Calculated properties

Calculations on Ga2La2Te(01-15) [R-3m] with RPBE yield an adsorption energy of intact N2 (RPBE) of -0.33 eV.